Task: estimate the r2SCAN+DMFT at 600 K with a fixed double counting result for the manganese iron silicide MnFe3Si4 [#146] (double counting: fixed, kelvin: 600).
Answer: magnetic ions' share of the states at the poorer edge of the gap by DMFT, taken as 0 if there is no gap or a wide band sets it 0.00 %

Task: estimate the r2SCAN+rVV10 result for C24H24Cl2N8O4Pt [#2].
Answer: nearest neighbours (H–Cl) 2.20 Å

Q: What does HSE06 hybrid DFT give for CuF2·2H2O [#12]?
A: The calculated least direct gap is 5.28 eV.

Q: What does HSE06 hybrid DFT give for K4H2ClBr [#10] (ε_biax = +1.5% in the (001) plane)?
A: The lattice constant a is 7.621 Å, the lattice constant b is 4.397 Å, the lattice constant c is 7.501 Å, the density is 1.922 g/cm³, the mean distance to the nearest neighbour is 3.028 Å and the shortest distance from K to its first shell of neighbours is 2.961 Å.